First-principles data

NaLiP2O6 (C2/c) | r2SCAN shifted to the HSE06 gap | refractive index at long wavelengths: 1.56 | electronic permittivity: 2.42 | refractive index at 589 nm: 1.57 | birefringence at long wavelengths: 0.022 | birefringence at 589 nm: 0.022 | Abbe number: 85